First-principles data

NbTaY2Se8 (space group C2, #5) by DFT-r2SCAN → unit-cell volume 598.4 Å³, number of formula units Z 2